DFT results

Formula & Symmetry & Method & Result \\
\hline
NiSi₂P₃ & Cm, #8 & PBEsol & unit cell volume (24 atoms) 409.8 Å³ \\
AlB2-type NbB₂ & - & MACE-MPA-0 (machine-learned potential) & unit cell volume 28.62 Å³; number of formula units Z 1 \\
Cs₂TcFCl₅ & I4mm, #107 & r²SCAN & unit cell volume 531.4 Å³; number of formula units Z 2 \\
zinc-blende CdS & F-43m, #216 & PBEsol & unit cell volume 198.6 Å³; number of atoms in the cell 8 \\
Pd₂Ge & P6₃/mmc, #194 & SevenNet-0 (machine-learned potential) & unit cell volume (6 atoms) 91.97 Å³ \\
BSiSbN₄ & R3, #146 & PBEsol & unit cell volume (hexagonal axes, 21 atoms) 308.9 Å³ \\
Ca₄PAsO & I4mm, #107 & PBEsol & unit cell volume 302.1 Å³; number of formula units Z 2 \\
PTe₃ & R-3m, #166 & r2SCAN+rVV10 & unit cell volume (hexagonal axes) 720.7 Å³; number of atoms in the cell 24 \\